First-principles data

## orthorhombic Pt$_5$Si$_3$ [Pbam]
PET-OMAD-S (machine-learned potential) results
unit cell volume: 237.4 Å³
number of atoms in the cell: 16

## Ni2GeO4 [Fd-3m]
DFT (r2SCAN) results
conventional cell volume: 556.8 Å³
number of atoms in the cell: 56
volume per atom: 9.942 Å³

## tetragonal GaAlO$_3$ [I4/mcm]
DFT-PBEsol results
volume of the unit cell (20 atoms): 187.7 Å³

## MgHf3N4 [Pm-3m]
mBEEF results
unit cell volume: 88.11 Å³
number of formula units Z: 1